DFT (PBEsol) gives MoCr₃Nb₂ (space group R3̄m, rhombohedral) a unit cell volume (hexagonal axes) of 258.1 Å³, a number of atoms in the cell of 18 and a volume per atom of 14.34 Å³. r2SCAN+D3(BJ) gives ordered Cs₁.₅Rb₀.₅Se (space group P4̄m2, tetragonal) a unit cell volume of 284.6 Å³ and a number of atoms in the cell of 6. DFT (PBEsol) predicts that CuPt-ordered InGaP2 (space group R3m) has a unit cell volume (hexagonal axes) of 272.5 Å³, a number of formula units Z of 3 and a volume per atom of 22.71 Å³. DFT-LDA predicts that MnNi₂ (space group P3̄m1, trigonal) (remark: not the ground state) has a unit cell volume (Z = 1) of 31.02 Å³. PET-OMat-S (machine-learned potential) predicts that CuCsCl₃ (space group P6₃/mmc, hexagonal) has a unit cell volume (Z = 2) of 279.5 Å³. GFN1-xTB (tight binding) predicts that InGaAlP3 (space group P3m1) has a unit cell volume of 278.3 Å³, a number of formula units Z of 2 and a volume per atom of 23.19 Å³. DFT (PBEsol) predicts that PdV₂ (space group P4/nmm, tetragonal) has a unit cell volume (Z = 2) of 81.05 Å³. PET-OMat (a learned potential that was trained on PBE), at its own relaxed structure and not DFT's gives BeBr₂ (space group Ibam, orthorhombic) a unit cell volume of 428.4 Å³ and a number of formula units Z of 4. r2SCAN meta-GGA predicts that MnZr3N5 (space group P21/m) has a unit cell volume (Z = 2) of 241.2 Å³. DFT (PBE) gives ScBiO₃ (space group R3c, rhombohedral) a unit cell volume (hexagonal axes) of 423.5 Å³ and a number of formula units Z of 6. PET-OMat-S (machine-learned potential) gives full-Heusler Ru₂CrSi (remark: not the ground state) a unit cell volume of 207.0 Å³ and a number of formula units Z of 4. r2SCANh gives marcasite-type OsSb₂ a unit cell volume (6 atoms) of 128.6 Å³ and a volume per atom of 21.43 Å³. r2SCAN meta-GGA gives U₂CaO₆ (space group P3̄m1, trigonal) a unit cell volume of 118.2 Å³ and a number of atoms in the cell of 9. PET-MAD-S 1.6 (machine-learned potential) gives In2Al4AsPSb4 (space group Cm) a unit cell volume of 683.4 Å³ and a number of atoms in the cell of 24. r2SCAN meta-GGA predicts that CuSrO₆I (space group P3̄1c, trigonal) has a unit cell volume (Z = 2) of 246.3 Å³. r2SCAN meta-GGA gives Li5H4F (space group R3m) a unit cell volume (hexagonal axes) of 296.1 Å³ and a number of formula units Z of 3. DFT-LDA predicts that ReWSe₄ (space group P6̄m2, hexagonal) has a unit cell volume (Z = 1) of 117.0 Å³ and a volume per atom of 19.50 Å³. r2SCAN meta-GGA gives Cu₂LuSi₂ (space group I4/mmm, tetragonal) a unit cell volume (10 atoms) of 150.3 Å³. HSE06 hybrid DFT gives Ga₄In₃SbAs₆ (space group Cm, monoclinic) a unit cell volume of 728.1 Å³, a number of atoms in the cell of 28 and a volume per atom of 26.00 Å³. r2SCAN meta-GGA predicts that Ta2Cr4Ge3C3 (space group C2/c) has a unit cell volume of 592.8 Å³ and a number of formula units Z of 4. r2SCAN+rVV10 gives Ho5O5Br3Cl2 (space group P4/nmm) a unit cell volume of 550.5 Å³, a number of formula units Z of 2 and a volume per atom of 18.35 Å³. SevenNet-l3i5+D3(BJ) (machine-learned potential) gives Be₃MgTe₄ (space group P4̄3m, cubic) a unit cell volume (Z = 1) of 194.5 Å³. DFT (PBE) predicts that IrSeTe (space group Pmn21) has a unit cell volume (6 atoms) of 133.8 Å³ and a volume per atom of 22.30 Å³. DFT-LDA gives AlIn₃NAs₃ (space group P3m1, trigonal) a unit cell volume of 182.6 Å³ and a number of formula units Z of 1. Stillinger-Weber (force field) gives Zn3S2Se (space group Pmn21) a unit cell volume (Z = 2) of 250.5 Å³ and a volume per atom of 20.87 Å³. vdW-DF3-opt1 gives B₂AsP (space group Cm, monoclinic) a unit cell volume of 202.8 Å³ and a number of atoms in the cell of 16. DFT (PBE) predicts that Ruddlesden-Popper SnSr₂O₄ (space group I4/mmm, tetragonal) has a unit cell volume (14 atoms) of 214.8 Å³. DFT-LDA predicts that Ga₃Zn₄MnY₂ (space group P4̄m2, tetragonal) has a unit cell volume of 167.8 Å³ and a number of atoms in the cell of 10. r2SCAN+rVV10 gives zircon-type VScO₄ (space group I4₁/amd, tetragonal) a unit cell volume of 278.9 Å³ and a number of formula units Z of 4. r2SCAN meta-GGA gives BiAgO₂ (space group R3̄m, rhombohedral) a unit cell volume (hexagonal axes) of 220.8 Å³, a number of formula units Z of 3 and a volume per atom of 18.40 Å³. r2SCAN meta-GGA gives Ir₂TcLi (space group P6̄m2, hexagonal) a unit cell volume of 55.88 Å³, a number of atoms in the cell of 4 and a volume per atom of 13.97 Å³. PET-OMat-S (machine-learned potential) gives NiTi2Te4 (space group C2/m) a unit cell volume (Z = 2) of 321.4 Å³.